DFT results

Task: estimate the PBEsol result for Sc3CuO [Pm-3m].
Answer: volume of the conventional unit cell 78.60 Å³ and number of formula units Z 1

Q: What does PBEsol give for ZrRuRh2 [No. 123]?
A: The unit-cell volume is 59.78 Å³, the number of formula units Z is 1 and the volume per atom is 14.94 Å³.

Task: estimate the r²SCAN+D3(BJ) result for KHCl2 [R-3m].
Answer: unit cell volume (hexagonal axes, Z = 3) 359.5 Å³

Task: estimate the r2SCAN result for PbZrO3 [No. 99].
Answer: conventional cell volume 73.22 Å³ and number of atoms in the cell 5